HSE06+D3 predicts that Ti<sub>2</sub>InC [P6<sub>3</sub>/mmc, #194] has a unit-cell volume (Z = 2) of 113.1 Å³.
rev-vdW-DF2 predicts that Ta3Te2 [I4/mmm] has a unit-cell volume of 223.5 Å³, a number of atoms in the cell of 10 and a volume per atom of 22.35 Å³.
PBEsol+D3 predicts that MgHg<sub>3</sub>STe<sub>3</sub> [Amm2, #38] has a unit-cell volume of 496.5 Å³ and a number of formula units Z of 2.
HSE06 predicts that InAlO<sub>3</sub> [R3c, #161] has a unit-cell volume (hexagonal axes, Z = 6) of 304.8 Å³.
r2SCAN gives LaIrGa [Pnma, #62] a unit-cell volume of 250.1 Å³ and a number of atoms in the cell of 12.
r2SCAN+U gives Sr<sub>2</sub>CoIrO<sub>6</sub> [P-1, #2] a unit-cell volume (20 atoms) of 251.8 Å³.
r2SCAN predicts that CoGeO<sub>3</sub> [C2/c, #15] (remark: doubtful: the cell isn't fully relaxed) has a unit-cell volume (Z = 8) of 439.9 Å³ and a volume per atom of 11.00 Å³.
PET-MAD-S 1.6 (machine-learned potential) gives Sn3GeSi2N8 [Pm] a unit-cell volume (14 atoms) of 189.0 Å³.
r2SCAN gives La<sub>2</sub>Cu<sub>3</sub>AuGa<sub>4</sub> [P-4m2, #115] a unit-cell volume of 189.3 Å³ and a number of formula units Z of 1.
r2SCAN predicts that AgIr<sub>7</sub> [P4/mmm, #123] has a unit-cell volume (8 atoms) of 116.6 Å³.
PBEsol gives ordered Hf<sub>0.5</sub>Zr<sub>0.5</sub>O<sub>2</sub> [R-3m, #166] a unit-cell volume (hexagonal axes) of 192.1 Å³ and a number of atoms in the cell of 18.
LDA predicts that In<sub>2</sub>TeSe [R3m, #160] has a unit-cell volume (hexagonal axes) of 373.0 Å³ and a number of formula units Z of 3.
r2SCAN+rVV10 predicts that Ag3In [I4/mmm] has a unit-cell volume (Z = 2) of 143.8 Å³ and a volume per atom of 17.97 Å³.
revTPSS predicts that TiTaWAl<sub>9</sub> [Fmm2, #42] has a unit-cell volume of 730.8 Å³ and a number of formula units Z of 4.
SCAN+rVV10 gives gamma-GaSe [R3m, #160] a unit-cell volume (hexagonal axes) of 292.7 Å³, a number of formula units Z of 6 and a volume per atom of 24.39 Å³.
N12 predicts that InGaN<sub>2</sub> [P-4m2, #115] has a unit-cell volume of 52.77 Å³, a number of formula units Z of 1 and a volume per atom of 13.19 Å³.